Calculated properties

r2SCAN with HSE06 band edges gives N on O's site in AlWO4 (C2/m) (site 4i at 0.39 0 0.22) an ε(0/+1) − Ev of 1.34 eV, an Ec − ε(0/+1) of 1.00 eV, an ε(−1/0) − Ev of 1.51 eV and an Ec − ε(−1/0) of 0.83 eV.
HSE06 predicts that the point defect Al_Sb in Sb2S3 (C2/m) (site 4i at 0.25 0 0.68) (remark: further charges may be stable) has an ε(−2/0) − Ev of 1.23 eV and an Ec − ε(−2/0) of 0.53 eV.
r2SCAN+rVV10 with HSE06 band edges predicts that Cl on S's site in TiS2 (R-3m) has an ε(0/+1) − Ev of 0.65 eV and an Ec − ε(0/+1) of 0.00 eV.
r2SCAN with HSE06 band edges gives Se on P's site in RuSi4P4 (P1) (site 1a at 0.34 0.23 0.76) an ε(−1/+1) − Ev of 1.94 eV and an Ec − ε(−1/+1) of 0.31 eV.
DD-RSH-CAM gives Mg on In's site in In8As7P (F-43m) (site 16e at 0.62 0.62 0.62) an ε(−1/0) − Ev of 0.03 eV and an Ec − ε(−1/0) of 0.56 eV.
r2SCAN with HSE06 band edges predicts that the point defect Cl_O in TiZrO4 (P2/c) (site 4g at 0.24 0.08 0.59) (remark: further charges may be stable) has an ε(0/+1) − Ev of 4.08 eV and an Ec − ε(0/+1) of 0.67 eV.
HSE06 predicts that the point defect H_i in c-Si has an ε(−1/+1) − Ev of 0.80 eV and an Ec − ε(−1/+1) of 0.35 eV.
HSE06 predicts that interstitial Zn in NaZnP (P4/nmm) has an ε(+1/+2) − Ev of 0.57 eV, an Ec − ε(+1/+2) of 1.20 eV, an ε(0/+1) − Ev of 0.95 eV and an Ec − ε(0/+1) of 0.82 eV.
HSE06 gives the point defect Nb_Hf in Hf3Ba2O8 (C2/m) (site 4h at 0 0.26 0.5) an ε(0/+1) − Ev of 3.72 eV, an Ec − ε(0/+1) of 1.98 eV, an ε(−1/0) − Ev of 4.64 eV, an Ec − ε(−1/0) of 1.06 eV, an ε(−2/−1) − Ev of 5.42 eV and an Ec − ε(−2/−1) of 0.28 eV.
HSE06 predicts that vanadium incorporated on the Cd sublattice in Cd4Te3S (Pmm2) (site 1b at 0 0.5 0.06) has an ε(0/+1) − Ev of 0.47 eV and an Ec − ε(0/+1) of 0.88 eV.
DD-RSH-CAM predicts that the point defect V_Te in ZnCu2SiTe2S2 (C2) has an ε(0/+2) − Ev of 0.32 eV and an Ec − ε(0/+2) of 1.80 eV.
HSE06 gives the point defect As_i in sinnerite (Cu6As4S9) an ε(−1/0) − Ev of 0.04 eV and an Ec − ε(−1/0) of 1.07 eV.
HSE06 predicts that interstitial Ba in BaAgP3O9 (P212121) (remark: further charges may be stable) has an ε(+1/+2) − Ev of 3.33 eV, an Ec − ε(+1/+2) of 1.80 eV, an ε(0/+1) − Ev of 3.73 eV and an Ec − ε(0/+1) of 1.40 eV.
r2SCAN with HSE06 band edges gives the point defect Mg_Cu in stannite-type GaZn2CuSe4 an ε(0/+1) − Ev of 1.78 eV and an Ec − ε(0/+1) of 0.02 eV.
HSE06 predicts that the point defect V_O in Ba2CaB2O6 (C2/m) (site 8j at 0.02 0.28 0.27) has an ε(+1/+2) − Ev of 2.86 eV, an Ec − ε(+1/+2) of 3.04 eV, an ε(0/+1) − Ev of 3.35 eV, an Ec − ε(0/+1) of 2.55 eV, an ε(−1/0) − Ev of 5.57 eV and an Ec − ε(−1/0) of 0.32 eV.
r2SCAN predicts that a nearest-neighbor Ca_Ga–Zn_Ga pair in beta-Ga2O3 (C2/m) has an ε(−1/0) − Ev of 0.32 eV and an ε(−2/−1) − Ev of 0.86 eV.
HSE06 predicts that the point defect Sb_i in AlGaSb2 (R3m) (remark: further charges may be stable) has an ε(−1/+1) − Ev of 0.67 eV and an Ec − ε(−1/+1) of 0.38 eV.
r2SCAN with HSE06 band edges predicts that F on Se's site in SrCuSbOSe2 (P21/m) (site 2e at 0.58 0.25 0.71) has an ε(−1/+1) − Ev of 1.04 eV, an Ec − ε(−1/+1) of 0.82 eV, an ε(−2/−1) − Ev of 1.69 eV, an Ec − ε(−2/−1) of 0.18 eV, an ε(−3/−2) − Ev of 1.77 eV and an Ec − ε(−3/−2) of 0.09 eV.
r2SCAN+rVV10 with HSE06 band edges gives the point defect H_i in TaTe4I (P-1) (remark: further charges may be stable) an ε(−1/+1) − Ev of 0.58 eV and an Ec − ε(−1/+1) of 0.09 eV.
HSE06 predicts that a nearest-neighbor H_i–O_i pair in alpha-quartz SiO2 (remark: H_i–O_i(-3) may not be converged; at or just beyond a band edge in HSE06) has an ε(−3/−1) − Ev of 7.81 eV and an Ec − ε(−3/−1) of -0.03 eV.
HSE06 gives the point defect Be_i in BeTe (F-43m) an ε(+1/+2) − Ev of 1.23 eV, an Ec − ε(+1/+2) of 1.46 eV, an ε(0/+1) − Ev of 1.74 eV, an Ec − ε(0/+1) of 0.95 eV, an ε(−2/0) − Ev of 1.92 eV and an Ec − ε(−2/0) of 0.78 eV.
PBE0 gives a nearest-neighbor Mg_Hf–N_O pair in monoclinic HfO2 (P21/c) (remark: Mg_Hf–N_O(+3) has rearranged away from the named sites) an ε(+2/+3) − Ev of 1.51 eV.
r2SCAN gives a nearest-neighbor Si_Hf–V_Zr pair in ZrHfO4 (Pc) (an ordered alloy) (remark: Si_Hf–v_Zr(0) can rearrange into a lower defect; the host may rearrange around Si_Hf–v_Zr(0); the host may rearrange around Si_Hf–v_Zr(-1); Si_Hf–v_Zr can rearrange into a lower defect) an ε(−1/0) − Ev of 0.43 eV.
Measurements on ZnO (P63mc) find a defect level above the valence band of 180 meV (for N, acceptor, photoluminescence). HSE06 gives the point defect N_O in wurtzite ZnO an ε(−1/0) − Ev of 1.39 eV and an Ec − ε(−1/0) of 1.14 eV.